First-principles data

compound; symmetry; system; theory; remark; result
CsLiHgTe2; I-4m2; Hg on Li's site, in the growth that favours it most; r²SCAN+rVV10 with HSE06 band edges; further charges may be stable; "E_f(q = +1, EF = E_VBM) -0.55 eV; E_f(q = -1, EF = E_VBM) 2.77 eV"
tetragonal HgMgBa2P2F2; P-4m2; (112) facet; r²SCAN+rVV10; -; surface energy γ 0.9 J/m2
BeHg3STe3; Amm2; -; DFT-r2SCAN; -; volume 30 Å3/atom
Ti2Fe2Rh2InAl; P-4m2; -; DFT-HSE06; -; "C44 146.4 GPa; νH 0.232; longitudinal acoustic velocity (polycrystalline average) 6.734 km s⁻¹; polycrystalline shear wave velocity 3.977 km s⁻¹; Debye temperature derived from elastic moduli 548.2 K"